DFT results

compound & symmetry & case & functional & remark & result \\
\hline
Zn6IrPt & P4/mmm & - & TM & - & density of states within about 0.2 eV of the Fermi level 0.280 states/eV per atom \\
(0001) InRuMg$_{2}$ surface & P6$_{3}$/mmc, #194 & 16.7 Å film & HSE06 & - & density of states within about 0.2 eV of the Fermi level 0.451 states/eV per atom \\
ordered MoSi$_{0.5}$Ge$_{1.5}$ & Amm2, #38 & - & PBEsol & - & density of states within about 0.2 eV of the Fermi level 0.174 states/eV per atom; shear modulus (Hill average) 157.2 GPa; Young's modulus (Hill average) 369.3 GPa; Drude plasma energy (mean over directions) 2.242 eV; resistivity times mean free path, ρλ (mean over directions) 54.04 10⁻¹⁶ Ω m²; Poisson's ratio (Hill average) 0.175 \\
GaWTaTi & F$\bar{4}$3m, #216 & - & r2SCAN & doubtful: the average over energy may be far from the value at the Fermi level itself, and can even change the other way & density of states within about 0.2 eV of the Fermi level 0.358 states/eV per atom \\
Co3Zn2Sn & P-3m1 & on the lattice of Co3Zn2Ge & r2SCAN & - & density of states within about 0.2 eV of the Fermi level 0.364 states/eV per atom \\
Al$_{2}$CoMn & P4/mmm, #123 & - & LDA+SOC & - & density of states within about 0.2 eV of the Fermi level 0.703 states/eV per atom; largest spin moment on one atom 1.434 μB; largest orbital moment on one atom, in size 0.019 μB \\
TaLa$_{2}$MgO$_{6}$ & R$\bar{3}$, #148 & -3% biaxial strain in the (11-20) plane, other dimensions held & PBEsol & - & density of states within about 0.2 eV of the Fermi level 0.378 states/eV per atom; energy relative to the unstrained cell 28.51 meV/atom; mean in-plane stress, positive in tension -12.79 GPa \\
Ti5Pd & P4/mmm & - & LDA & - & density of states within about 0.2 eV of the Fermi level 1.306 states/eV per atom \\
Ge$_{5}$Si$_{4}$C & Imm2, #44 & - & GFN1-xTB (tight binding) & - & density of states within about 0.2 eV of the Fermi level 0.081 states/eV per atom \\
Pb$_{3}$Ge$_{5}$ & R3m, #160 & - & HSE06 & - & density of states within about 0.2 eV of the Fermi level 0.286 states/eV per atom \\
Re1 S3 Se3 Sn2 & Cm & - & OFR2 & - & density of states within about 0.2 eV of the Fermi level 0.204 states/eV per atom \\
La$_{4}$O$_{3}$ & I4/mmm, #139 & -1% biaxial strain in the (001) plane & AM05 & - & density of states within about 0.2 eV of the Fermi level 0.636 states/eV per atom \\